{"compound": "Zr5Bi3S", "space_group": "P63/mcm", "method": "r2SCAN meta-GGA", "occupation n_4d per Zr atom": 3.3, "centre of gravity of the occupied Zr 4d states with respect to the Fermi energy [eV]": -2.36, "occupation n_6s per Bi atom": 1.6, "centre of gravity of the occupied Bi 6s states with respect to the Fermi energy [eV]": -12.07, "occupation n_6p per Bi atom": 3.5, "centre of gravity of the occupied Bi 6p states with respect to the Fermi energy [eV]": -3.83}
{"compound": "wolframite indium tantalate", "space_group": "P2/c", "system": "ε = +1% along [010], all other strain components zero", "method": "DFT (PBEsol)", "lowest optical phonon frequency at Γ (imaginary shown as negative) [cm⁻¹]": 103.5, "orientationally averaged electronic relative permittivity ε_r,∞": 4.964, "polarization-averaged long-wavelength refractive index": 2.228}
{"compound": "NH4LiBeF4", "space_group": "Pna21", "method": "r2SCAN meta-GGA", "ω_max [cm⁻¹]": 3464, "maximum ω_LO(Γ) [cm⁻¹]": 3463, "phonon band centre [cm⁻¹]": 901, "equivalent Debye temperature for the first phonon frequency moment [K]": 1729, "width of the largest phonon bandgap [cm⁻¹]": 1474, "E_ZPE [meV/atom]": 167.6}
{"compound": "(001) Tm2OS2 surface", "space_group": "P21/c", "system": "terminated by S over S and O, from the bulk band edges", "method": "HSE06 hybrid DFT", "remark": "4f levels left out", "surface electron affinity [eV]": 3.18}
{"compound": "(100) KZn(HPO4)(H2PO4)·H2O surface", "space_group": "P-1", "system": "terminated by H over O (out of HO2), HO (out of HO2) and HO, from the bulk band edges", "method": "r2SCAN meta-GGA", "surface ionization potential [eV]": 7.99}
{"compound": "CaScPd2As2", "space_group": "P63/mmc", "method": "r2SCAN meta-GGA", "incompressibility [GPa]": 89}
{"compound": "smithsonite (zinc carbonate)", "method": "BSE on r2SCAN", "C K-edge XLD [Mb]": 26.20, "BSE core-exciton binding energy of the first C K-edge peak [eV]": 4.6}
{"compound": "CaIn2O4", "space_group": "Cmcm", "system": "at 300 K", "method": "r2SCAN meta-GGA", "median phonon mean free path for heat conduction [nm]": 29, "median velocity of the phonons responsible for heat conduction [km/s]": 3.0, "median τ of heat-carrying phonons [ps]": 8.0}
{"compound": "MgAl6As4Se4", "space_group": "I-42m", "method": "G₀W₀@r2SCAN (with r2SCAN's spin-orbit coupling added)", "theoretical G0W0+SOC direct band gap [eV]": 3.00, "theoretical energy difference between the lowest direct and fundamental quasiparticle gaps (G₀W₀ including spin–orbit coupling) [eV]": 0.00}
{"compound": "Rb2ScSi4O10F", "space_group": "I4/m", "method": "r2SCAN meta-GGA", "Fröhlich coupling constant α for electrons": 2.69, "polaron binding energy for electrons [meV]": 177, "m*_pol (electron) [m0]": 0.89, "hole Fröhlich coupling constant": 7.85, "effective longitudinal optical phonon frequency [meV]": 63}
{"compound": "Cd3Zn3SeTe5", "space_group": "P3m1", "system": "+2% uniaxial strain along [0001]", "method": "r2SCAN meta-GGA", "remark": "without LO-TO splitting", "ω_max(Γ) [cm⁻¹]": 212}
{"compound": "NaMgCo2F8", "space_group": "Cmmm", "method": "r2SCAN+U shifted to the HSE06 gap", "refractive index in the long-wavelength limit": 2.39, "high-frequency relative permittivity": 5.73, "n(589 nm)": 1.44, "zero-frequency electronic birefringence Δn(0)": 2.041, "589 nm birefringence": 0.425, "photon energy at which the direct absorption coefficient reaches 1 μm⁻¹ [eV]": 0.61}
{"compound": "Ba4Nb2TeO12", "space_group": "R3m", "method": "r2SCAN meta-GGA", "r2SCAN band gap before spin-orbit correction [eV]": 3.38}
{"compound": "orthorhombic CuTe (001) deposited on cubic AlAs (110)", "method": "r2SCAN+rVV10", "remark": "this method failed a lab check: work of separation", "work of separation [J/m²]": 0.244}
{"compound": "ordered InP0.5Sb0.5", "space_group": "R3m", "system": "6 GPa", "method": "MACE-MPA-0 (machine-learned potential)", "average volume per atom [Å3/atom]": 28.2}
{"compound": "ordered Sc0.5Ga0.25Al0.25N", "space_group": "P4/mmm", "method": "HSE06 hybrid DFT", "cell length a [Å]": 3.068, "cell parameter along the c axis [Å]": 8.709, "calculated density [g/cm³]": 4.915, "mean distance to the closest neighbouring atom [Å]": 2.137, "shortest center-to-vertex distance in the Sc coordination polyhedron [Å]": 2.147, "maximum first-shell bond length around scandium [Å]": 2.207}